Compound & Space group & Case & Functional & Result \\
\hline
CuAlGeS4 & I-4 & (100) surface & r2SCAN & surface ionization energy 6.02 eV \\
(001) SrCa$_{2}$SnTe$_{4}$ surface & P2/m & outermost layer a half layer of SrSn, subsurface 2 Te, from the bulk band edges & r²SCAN+rVV10 & surface ionization energy 3.30 eV \\
(110) polar orthorhombic zirconia surface & - & outermost layer 2 O, subsurface O, from the bulk band edges & r2SCAN & surface ionization energy 6.19 eV \\
Pd2OCl2 & I41/amd & (101) surface, ending in Cl over O, from the bulk band edges & HSE06 & surface ionization energy 6.98 eV \\
(10-11) 9R-barium manganite surface & - & outermost layer a half layer of BaO, subsurface Ba, from the bulk band edges & r²SCAN+U & surface ionization energy 4.43 eV \\
(101) La$_{2}$MoO$_{5}$ surface & I4/m & outermost layer O, subsurface La, from the bulk band edges & HSE06 & surface ionization energy 4.41 eV \\
(010) BaCuP$_{2}$O$_{7}$ surface & P-1 & outermost layer 2 O, subsurface Cu, from the bulk band edges & HSE06 & surface ionization energy 7.92 eV \\
(001) Rb$_{2}$MoO$_{2}$S$_{2}$ surface & C2/c & 12.7 Å thick film & MGGAC & surface ionization energy 6.21 eV \\
CaBiO(PO$_{4}$) & P-1 & (100) surface, outermost layer BiO$_{2}$, subsurface O, from the bulk band edges & r2SCAN & surface ionization energy 6.03 eV \\
LuAlO3 & Pnma & (001) surface, 7.6 Å film & PBEsol & surface ionization energy 6.20 eV \\
CaMnCl4 & - & Cr substituting for Mn in a sheet, 1 in 6 & r2SCAN & ionization potential 5.77 eV \\
(110) In$_{3}$NP$_{2}$ surface & Cmc2$_{1}$ & 3.8 Å thick film & N12 & surface ionization energy 5.25 eV \\
(010) BaAg$_{2}$SiTe$_{4}$ surface & I222 & - & r²SCAN+rVV10 & surface ionization energy 4.91 eV \\
(001) K2NiF4-type La$_{2}$NiO$_{4}$ surface & - & outermost layer O, subsurface La, from the bulk band edges & HSE06 & surface ionization energy 4.47 eV \\
(100) Tl$_{2}$Cu(SeO$_{4}$)$_{2}$·6H$_{2}$O Tutton's salt surface & - & outermost layer 2 O, subsurface Tl, from the bulk band edges & r2SCAN & surface ionization energy 6.13 eV \\
BaS3 & P-421m & (100) surface, ending in S over BaS, from the bulk band edges & r²SCAN+rVV10 & surface ionization energy 5.51 eV \\
(11-3) ordered Hf$_{0.875}$Zr$_{0.125}$O$_{2}$ surface & P-1 & outermost layer 4 O, subsurface 4 O and 4 O, from the bulk band edges & r2SCAN & surface ionization energy 7.20 eV \\
Na2MgCl4 & Pbam & (010) surface, ending in Na over Cl, from the bulk band edges & HSE06 & surface ionization energy 8.30 eV \\
KAsF6 & R-3 & (11-20) surface, ending in F over F and F, from the bulk band edges & HSE06 & surface ionization energy 11.42 eV \\
KNiVO4 & R-3 & (0001) surface & r²SCAN+U & surface ionization energy 4.56 eV \\
CaCuCrS3 & P21/m & (100) surface, ending in Cu over S, from the bulk band edges & HSE06 & surface ionization energy 5.38 eV \\
(110) HfMoO$_{4}$ surface & C2/m & outermost layer O, subsurface Mo, from the bulk band edges & HSE06 & surface ionization energy 6.21 eV \\
AlCrTaO6 & P42nm & (100) surface, ending in 3 O over AlCrTa, from the bulk band edges & HSE06 & surface ionization energy 7.48 eV \\
(001) MgHg$_{2}$Cd$_{2}$Te$_{5}$ surface & I-4m2 & outermost layer a half layer of Hg, subsurface Te and Hg, from the bulk band edges & r²SCAN+rVV10 & surface ionization energy 5.13 eV \\